DFT results

monoclinic Mg2 Mn3 S8 V1 (C2/m) was studied in r2SCAN, where its shear modulus equals 25.4 GPa, its Young's modulus equals 68.3 GPa, its Poisson ratio equals 0.34, its density equals 3.18 g/cm³, its hydrostatic bulk modulus equals 72.5 GPa and its universal anisotropy index equals 1.6.
Within r2SCAN, hexagonal Al5 Sn1 Sr5 (P-6m2) is found to have a shear modulus of 24.3 GPa, a Young's modulus of 60.3 GPa, a Poisson ratio of 0.24, a density of 3.61 g/cm³, a hydrostatic bulk modulus of 38.6 GPa and a universal anisotropy index of 0.02.
Within r2SCAN, orthorhombic Ir2 Mg1 Sn2 (Pmmn) is found to have a shear modulus of 57.7 GPa, a Young's modulus of 152 GPa, a Poisson ratio of 0.32, a density of 11.4 g/cm³, a hydrostatic bulk modulus of 139 GPa and a universal anisotropy index of 0.31.
Within r2SCAN, monoclinic Bi1 Sb2 Sc4 Se1 (P2/m) is found to have a shear modulus of 43.3 GPa, a Young's modulus of 108 GPa, a Poisson ratio of 0.25, a density of 5.99 g/cm³, a hydrostatic bulk modulus of 71.0 GPa and a universal anisotropy index of 0.67.
cubic Ga7 Zn1 (Fm-3m) was studied in r2SCAN, where its shear modulus equals 6.0 GPa, its Young's modulus equals 17.3 GPa, its Poisson ratio equals 0.45, its density equals 6.61 g/cm³, its hydrostatic bulk modulus equals 60.3 GPa and its universal anisotropy index equals 0.42.
tetragonal Fe1 Ni1 Pt2 (P4/mmm) was studied in r2SCAN, where its shear modulus equals 104 GPa and its Young's modulus equals 271 GPa.
cubic Ni1 Th1 Zn12 (Fm-3c) was studied in LDA, where its shear modulus equals 62 GPa and its Young's modulus equals 159 GPa.
Within r2SCAN+rVV10, tetragonal Sb5 Y4 Zr1 (I4/m) is found to have a shear modulus of 43.7 GPa, a Young's modulus of 109 GPa, a Poisson ratio of 0.25, a density of 6.19 g/cm³, a hydrostatic bulk modulus of 72.3 GPa and a universal anisotropy index of 1.3.